Compound, Space group, Functional, V/N [Å³/atom]
TaNi₆Si, P4/mmm, PET-OMat-S (machine-learned potential), 11.5